{"compound": "Li3CuCl4", "space_group": "I-42m", "method": "DFT-PBEsol", "unit cell volume [Å³]": 314.4, "number of formula units Z": 2, "volume per atom [Å³]": 19.65}
{"compound": "monoclinic SrTaSO7", "space_group": "C2/m, #12", "method": "DFT-r2SCAN", "unit-cell volume [Å³]": 1025, "number of formula units Z": 8}